First-principles data

PBE+U run on Ni3CdK4F12 [R-3m, no. 166] finished: cell volume (hexagonal axes, 60 atoms) = 933.0 Å³
r2SCAN run on Pd5P [C2/m] finished: cell volume V = 357.1 Å³, number of formula units Z = 4
PET-OMat-S (machine-learned potential) run on Zn4Cd4Se7Te [Pmm2, no. 25] finished: cell volume = 437.9 Å³, number of formula units Z = 1
PBEsol run on Hg2BeTe2Se [Cm, no. 8] finished: unit cell volume = 678.1 Å³, number of atoms in the cell = 24
PBEsol+D3 run on LiSe2O2Cl [Imm2] finished: unit-cell volume = 248.5 Å³, number of atoms in the cell = 12
r2SCAN run on LiMgAuSn [F-43m] finished: volume of the unit cell = 298.9 Å³, number of atoms in the cell = 16
r2SCAN run on DyPtSi [Pnma] finished: conventional cell volume (12 atoms) = 222.0 Å³
r2SCAN run on RhSrGe2 [Cmcm, no. 63] finished: cell volume V = 338.1 Å³, number of formula units Z = 4
PBE run on SnTiCa2O6 [P4/mmm, no. 123] finished: unit cell volume = 125.8 Å³, number of atoms in the cell = 10
PBEsol run on Cu6Te2SSe3 [P3m1] finished: unit cell volume (12 atoms) = 240.8 Å³
SevenNet-0 (machine-learned potential) run on In4YLa3O12 [Pm, no. 6] finished: unit cell volume (Z = 1) = 284.4 Å³
LDA run on In2Ag3Ni [P2/m, no. 10] finished: unit cell volume (6 atoms) = 100.3 Å³